Computed values

crystal & symmetry & theory & remark & v$_L$ (polycrystal) [km s⁻¹] & isotropic aggregate V$_S$ [km s⁻¹] & Θ$_D$ (elastic) [K] \\
\hline
HgMg$_3$Se$_4$ & #215 & PET-OMat-S (machine-learned potential) & - & 3.783 & 1.820 & 201.0 \\
HfRuCoGa & #216 & HSE & - & 5.572 & 3.189 & 435.1 \\
In$_2$PAs & #11 & r²SCAN & - & 4.379 & 2.467 & 271.0 \\
Ba6SrMg2Ca3 & Imm2 & GGA-PBEsol & - & 2.575 & 1.464 & 136.9 \\
CuSnSb & F-43m & r²SCAN & - & 3.508 & 1.409 & 166.9 \\
K2HfRuO6 & Fm-3m, No. 225 & GGA-PBEsol & doubtful & 7.285 & 4.213 & 600.3 \\
TlVN$_2$ & #227 & PET-MAD-S 1.6 (machine-learned potential) & - & 4.641 & 1.983 & 257.8 \\
MgCu2-type PuAl$_2$ & - & r²SCAN & not the ground state; doubtful & 4.311 & 2.615 & 316.9 \\
NbZr$_2$CN$_2$ & #44 & GGA-PBEsol & - & 8.192 & 4.786 & 697.9 \\